Simulation summary

Crystal  Symmetry  Case  Functional  Result
hexagonal CrSi2(10-10)/tetragonal HgCdTe2(001) [zincblende (100)] junction  -  -  r²SCAN+rVV10  minimum interfacial distance 2.62 Å
Fe3Pd5  Cmmm  -  r2SCAN  crystal density 10.30 g cm⁻³; formation energy with respect to competing phases 17 meV/atom; atomisation energy per atom 4.44 eV/atom; density of states at the Fermi level 0.61 per eV per atom
NaV(HPO4)2  C2/c, monoclinic  -  r²SCAN+U  energy above the hull (EAH) 3 meV/atom; crystal density 2.80 g cm⁻³
BaCaCdGa2GeO8  P3, trigonal  -  r2SCAN  average volume per atom 14 Å³ per atom
PaPt2Al  P63/mmc, hexagonal  -  r2SCAN  density of states at the Fermi energy including spin-orbit interaction 0.67 per eV per atom
FeRuRhGe  F-43m  -  r2SCAN  g(E_F) 0.49 per eV per atom
Cu5Sn2S7  C2, monoclinic  -  r2SCAN  shear modulus 29.3 GPa; elastic modulus (E) 78.1 GPa; Poisson's coefficient ν 0.33; crystal density 4.74 g cm⁻³; bulk modulus (K) 78.3 GPa; Ranganathan–Ostoja-Starzewski anisotropy index 1.0
anticotunnite Na2S  -  hole carriers  r²SCAN + spin-orbit coupling  (S²σ/τ)_max at T = 300 K 20 ×10¹⁰ W/(m K² s); (S²σ/τ)_max at T = 600 K 44 ×10¹⁰ W/(m K² s); (S²σ/τ)_max at T = 900 K 56 ×10¹⁰ W/(m K² s)
P63/mcm Hf5Al3N(10-10) on I-43d Y2C3(110)  -  -  r²SCAN+rVV10  work of interfacial separation 2.86 J/m^2; minimum interfacial distance 2.00 Å; work function of Hf5Al3N minus that of Y2C3 1.98 eV
Ca4NF5  Immm, orthorhombic  300 K  r2SCAN  median group velocity of heat-carrying phonons along the direction of highest thermal conductivity 2.6 km s⁻¹; median lifetime of the phonons responsible for heat conduction along the easiest heat-flow direction 2.8 ps
Sc2GaGe  P21/m, monoclinic  -  r2SCAN  mean Sc Bader volume 12.4 Å^3; mean Ga Bader volume 25.5 Å^3; mean Ge Bader volume 27.5 Å^3
CaAu2  Imma, orthorhombic  -  r2SCAN  single-axis rms displacement u_rms (Ca, 298 K) 0.126 Å; single-axis rms displacement u_rms (Au, 298 K) 0.137 Å
Fd-3m PrPt2(100) on P4/nmm WO3(001)  -  -  r²SCAN+rVV10  minimum interfacial distance 2.36 Å; interface dipole -3.34 eV
Co2(OH)3Cl  C2/m, monoclinic  (110) surface plane, terminated by a half layer of Co over H  r²SCAN+U  occupied surface-state level above the bulk VBM 0.12 eV; depth of empty surface states below the conduction band minimum 0.80 eV; direction-averaged surface stress (tensile positive) 0.3 N/m
Mo2Ni3Ge  P63/mmc  -  r2SCAN  bulk modulus K 248 GPa
Cu2ZrTe3  P21/m, monoclinic  -  r²SCAN+rVV10  ⟨q_Bader⟩(Cu) 0.04 e; ⟨q_Bader⟩(Zr) 1.69 e; ⟨q_Bader⟩(Te) -0.59 e
Sr2IrPt3Ge4  P-4m2, tetragonal  193Ir Mössbauer parameters  r2SCAN  Ir Mössbauer isomer shift with respect to iridium metal -0.65 mm/s
CaGa2O4  Pna21  Mg on Ga's site, site 4a at 0.15 0.24 0.35  r²SCAN with HSE06 band edges  no-phonon line energy for electron trapping by the defect in charge state 0 3.51 eV; lattice relaxation energy for electron capture by the 0 charge state 1.68 eV; mean phonon energy of the q → q − 1 electron-capture transition with q = 0 48 meV; Huang–Rhys factor S (lower bound, electron capture, q = 0) 35.1; classical energy barrier to non-radiative electron capture by the defect in charge state 0 0.50 eV; luminescence band maximum for radiative capture of an electron by the defect with charge 0 1.83 eV
La2Ir3AlSi4  P-4m2  -  r2SCAN  g(E_F) 0.55 per eV per atom
rhombohedral AgScO2(01-12)/cubic BP(100) junction  -  -  r²SCAN+rVV10  minimum interfacial distance 1.38 Å; interface dipole -1.60 eV
Zr3NiCu2Al3  P-62m, hexagonal  -  r2SCAN  ΔE_f -0.6 eV/atom
Ba2P2S6  P21/c, monoclinic  -  r²SCAN+rVV10  single-axis rms displacement u_rms (Ba, 298 K) 0.121 Å; single-axis rms displacement u_rms (P, 298 K) 0.104 Å; single-axis rms displacement u_rms (S, 298 K) 0.123 Å
trigonal Ag2F(10-10)/hexagonal Nb2GaC(10-10) junction  -  -  r²SCAN+rVV10  work of interfacial separation 1.80 J/m^2; minimum interfacial distance 2.00 Å; work function of Ag2F minus that of Nb2GaC 0.90 eV
CaSiTeO6  P312, trigonal  -  r2SCAN  largest linear electro-optic coefficient 1.33 pm/V; (n³r)_max 8.37 pm/V; largest n³r divided by the dielectric constant along the field 0.85 pm/V